Tc2SeS3 (P-1, no. 2); DFT-r2SCAN; conventional cell volume 238.3 Å³; number of formula units Z 2
CaPd6Bi (Amm2); DFT-r2SCAN; conventional cell volume (48 atoms) 820.3 Å³; volume per atom 17.09 Å³
Y-Zr-Al compound Y4ZrAl5 (P4/mmm, no. 123); DFT-HSE06; conventional cell volume 224.4 Å³; number of formula units Z 1; volume per atom 22.44 Å³
Ga7AlP2As6 (R3, no. 146); PET-OMAD-S (machine-learned potential); conventional cell volume (hexagonal axes) 971.8 Å³; number of formula units Z 3
indium gallium phosphide (In3GaP4) (R-3m, no. 166); HISS; conventional cell volume (hexagonal axes) 462.8 Å³; number of formula units Z 3
W-Ir-Ti-Al compound WIrTiAl (F-43m, no. 216); MS2; conventional cell volume 236.9 Å³; number of formula units Z 4; volume per atom 14.81 Å³
Ti-Pt-Cu compound TiPt4Cu (F-43m, no. 216); DFT (LDA); conventional cell volume 374.2 Å³; number of formula units Z 4
LiCaSn (P-6m2); MACE-MPA-0 (machine-learned potential); conventional cell volume 226.8 Å³; number of atoms in the cell 9; volume per atom 25.20 Å³
In2Sb2SeTe5 (Cm); PBE+D3(BJ); conventional cell volume (20 atoms) 598.4 Å³
InGa2Sb3 (C2221); PET-OMat-S (machine-learned potential); conventional cell volume (24 atoms) 769.8 Å³; volume per atom 32.07 Å³
(C4H8S2)(Br2) (P-1); r2SCAN+D4; conventional cell volume (Z = 1) 210.2 Å³
indium gallium nitride (InGaN2) (P-4m2, no. 115); PBE+D3; conventional cell volume 54.93 Å³; number of formula units Z 1
vanadium tantalum molybdenum silicide (V2TaMoSi4) (Pmm2, no. 25); TPSS; conventional cell volume 112.4 Å³; number of formula units Z 1
Sr2Cu2MgO2Se2 (I4/mmm, no. 139); DFT-r2SCAN; conventional cell volume (18 atoms) 302.2 Å³
LaAuSbBi (Pmm2, no. 25); DFT-PBEsol; conventional cell volume (Z = 2) 208.7 Å³
hafnium tantalum tungsten carbide (Hf2TaWC4) (C2/m, no. 12); DFT-r2SCAN; conventional cell volume 183.6 Å³; number of formula units Z 2; volume per atom 11.48 Å³
manganese titanium aluminum sulfide (Mn2Ti3AlS8) (R-3m, no. 166); HISS; conventional cell volume (hexagonal axes) 826.2 Å³; number of formula units Z 3
Zr-Cd compound ZrCd (Pmma, no. 51); DFT-r2SCAN; conventional cell volume 86.16 Å³; number of atoms in the cell 4
ZrSi5N8 (I-4, no. 82); DFT (LDA); conventional cell volume 288.5 Å³; number of atoms in the cell 28
Na-Hg compound NaHg2 (P6/mmm, no. 191); DFT-r2SCAN; conventional cell volume (3 atoms) 72.87 Å³; volume per atom 24.29 Å³
potassium sulfide (KS6) (C2, no. 5); r2SCAN+rVV10; conventional cell volume 769.7 Å³; number of formula units Z 4
In2AlBAs4 (Amm2, no. 38); DFT-r2SCAN; conventional cell volume (Z = 2) 368.0 Å³
Ca3U2PuN6 (C2/m); DFT-r2SCAN; conventional cell volume (Z = 2) 366.0 Å³; volume per atom 15.25 Å³
Hf-Ti-Zn compound HfTi2Zn (P4/mmm, no. 123); PET-MAD-S 1.6 (machine-learned potential) (remark: doubtful: it relaxed to a cell whose proportions differ from the given one's by over 8%); conventional cell volume 71.08 Å³; number of formula units Z 1; volume per atom 17.77 Å³